Calculated properties

MoTe2 in P-6m2, at 600 K by r2SCAN+rVV10 → 100 × F$_{cubic}$/F$_{harmonic}$ at classical thermal displacements 20, four-phonon percentage of the total scattering rate of heat-carrying phonons 6, Wigner coherence term as a percentage of total κ$_{L}$ 1
Pu2O2S in P-3m1, +2.4% uniaxial strain along [0001], other dimensions held by DFT-PBEsol → average distance from each atom to its closest neighbor 2.410 Å, shortest center-to-vertex distance in the S coordination polyhedron 2.874 Å, maximum distance from S to its first-shell neighbors 2.874 Å
tetragonal HfTi$_{8}$ in I4/mmm by DFT-r2SCAN → nearest-neighbour spacing d(Ti–Ti) 2.86 Å, nearest-neighbour bond length d(Hf–Ti) 2.96 Å
tetragonal CuMg$_{30}$NiO$_{32}$ in P4/mmm by DFT-HSE06 → calculated VBM–CBM gap 3.24 eV
α-quartz SiO$_{2}$, pair made of Mg on the Si site and N on the O site ($\mathrm{Mg_{Si}}$–$\mathrm{N_{O}}$) by DFT-HSE06 (remark: Mg_Si–N_O(-3) may not be converged; Mg_Si–N_O can rearrange into a lower defect) → net magnetic moment of the defect with charge -3 0 Bohr magnetons
rhombohedral Zr$_{3}$Co$_{8}$Cu in R3m by DFT-r2SCAN → density ρ 8.37 g/cm^3, E$_{compound}$ − E$_{competing}$ phases 42 meV per atom, cohesive energy 5.07 eV per atom, total DOS at the Fermi energy 0.97 per eV per atom
hexagonal HfPdGa (0001) in P$\bar{6}$2c, terminated by a half layer of Pd over 3 Ga by DFT-r2SCAN → E$_{vac}$ − E$_{F}$ 4.55 eV
cubic Ag$_{2}$CdO$_{4}$ (310) in Fd$\bar{3}$m by DFT-r2SCAN → surface energy σ 0.50 J m⁻²
LuSbI6 in C2, sheet, 1 layer by r2SCAN+D3(BJ) → cleaving energy 0.17 J m⁻²
Ag1 Cl6 Cs2 Ir1 in #225 by DFT-HSE06 → volume 27.3 Å3/atom
HfTeSe in P3m1 by r2SCAN+rVV10 → calculated band gap with SOC 0.00 eV
Ge2SiO6 in C2/c by DFT-r2SCAN (remark: without LO-TO splitting) → highest Γ-point phonon frequency 1060 1/cm
tetragonal LiRuSn$_{4}$ in I4/mcm by DFT-r2SCAN → average net Bader charge per Li atom 0.86 e, average net Bader charge per Ru atom -0.94 e, average net Bader charge per Sn atom 0.02 e
trigonal ZnS in P3m1 by DFT-r2SCAN → dE_g/dP 59.1 meV/GPa, calculated ∂E$_{g}$/∂(ln V) -4.64 eV, calculated rate of change of the minimum vertical gap with the natural logarithm of volume -4.64 eV, modulus of hydrostatic compression 78.5 GPa [lab value: ZnS (zinc-blende, F-43m): pressure slope of the gap 67.2 meV/GPa (298 K, direct gap, linear coefficient of quadratic fit, optical absorption); ZnS (zincblende, F-43m): bulk modulus 77 GPa]
orthorhombic Cs(NH$_{3}$)NH$_{2}$ in Pnma by DFT-r2SCAN → dE_g/dP 272 meV/GPa, calculated ∂E$_{g}$/∂(ln V) -3.76 eV, calculated rate of change of the minimum vertical gap with the natural logarithm of volume -3.78 eV, modulus of hydrostatic compression 13.8 GPa
monoclinic CaPt$_{3}$Si$_{2}$ in C2/m by DFT-r2SCAN → Fermi-level DOS including spin-orbit effects 0.31 per eV per atom, atomisation energy per atom including spin-orbit effects 5.39 eV per atom
rhombohedral Ba$_{4}$Ru$_{2}$WO$_{12}$ in R3m by DFT-r2SCAN → net spin moment 0.00 μ_B/atom
cubic ordered Ge$_{0.125}$Si$_{0.875}$ in P$\bar{4}$3m by G0W0 from r2SCAN, before the exciton → calculated G0W0 band gap without excitonic effects 1.10 eV
Bi12O16(AsO4) in I23 by DFT-r2SCAN → Bi 6s partial density of states at the Fermi level per eV per Bi atom 0.020, Bi 6p partial density of states at the Fermi level per eV per Bi atom 0.31, As 4s partial density of states at the Fermi level per eV per As atom 0.002, As 4p partial density of states at the Fermi level per eV per As atom 0.006, O 2p partial density of states at the Fermi level per eV per O atom 0.038
MnFe4 in Fmmm by DFT-r2SCAN → net spin moment 0.00 μ_B/atom
orthorhombic InAlS$_{3}$ in Cmc2$_{1}$ by r2SCAN+rVV10 → shear modulus G 21.7 GPa, Young's modulus 56.3 GPa, lateral contraction ratio ν 0.30, density ρ 3.78 g/cm^3, modulus of hydrostatic compression 38.0 GPa, A$_{U}$ 4.0
orthorhombic Sc$_{4}$HfN$_{5}$ in Immm by DFT-r2SCAN → optical reflectivity R at 450 nm 24 %, optical reflectivity R at 550 nm 14 %, optical reflectivity R at 633 nm 5 %, optical reflectivity R at 650 nm 4 %
orthorhombic LaCu$_{3}$Al$_{5}$ in Cmcm by DFT-r2SCAN → Al 3p orbital occupancy per atom 2.4, centre of gravity of the occupied Al 3p states with respect to the Fermi energy -3.68 eV
P21/m Ir4Si5(001) on P4/nmm BaHfN2(001) by r2SCAN+rVV10 → shortest distance across the interface 1.77 Å, interfacial dipole 4.13 eV
rhombohedral Ba$_{4}$CaMn$_{2}$MoO$_{12}$ in R3m by r2SCAN+U → average on-site force constant of Ba 80 N/m, average on-site force constant of Ca 201 N/m, average on-site force constant of Mn 474 N/m, average on-site force constant of Mo 632 N/m, average on-site force constant of O 188 N/m
tetragonal CuAl$_{2}$S$_{4}$ in I$\bar{4}$2m by DFT-r2SCAN → net spin moment 0.14 μ_B/atom
monoclinic NiIrGe$_{2}$ in P2$_{1}$/c, superlattice, 2/2 stacking by DFT-PBEsol → enthalpy of formation -0.37 eV per atom
Ti$_{2}$AlC/aluminum arsenide (001) interface by DFT-r2SCAN → specific interfacial energy 0.51 J m⁻²
hexagonal Ru$_{3}$Zn in P$\bar{6}$m2, (10$\bar{1}$0) in-plane biaxial strain of -1% by DFT-r2SCAN (remark: doubtful: differences from other cells or methods may come from unequal k-meshes, smearings or other settings; without LO-TO splitting) → highest Γ-point phonon frequency 291 1/cm
barium zirconate (100) on a vanadium nitride (100) substrate by r2SCAN+rVV10 (remark: carriers leaked into the film; this method missed its lab check) → out-of-plane ε$_{∞}$ of the film 4.53
rhombohedral AgSb$_{6}$Te$_{10}$ in R$\bar{3}$m by r2SCAN+rVV10 → optical dielectric constant (real part, 633 nm) 6.2, absorptive part ε$_{2}$ of the complex permittivity for 633 nm light 50
Zn3(AsO4)2 in P21/c, Zn vacancy, site 4e at 0.02 0.14 0.61 by r2SCAN with HSE06 band edges → (+2/0) defect level above the top of the valence band 1.15 eV, (+2/0) defect level below the bottom of the conduction band 3.23 eV, (-1/-2) defect level above the top of the valence band 1.88 eV, (-1/-2) defect level below the bottom of the conduction band 2.50 eV